DFT results

When the (111) surface of ScNi2In (Fm-3m) (ending in Sc over Ni) is calculated with r2SCAN, the work function is 2.75 eV.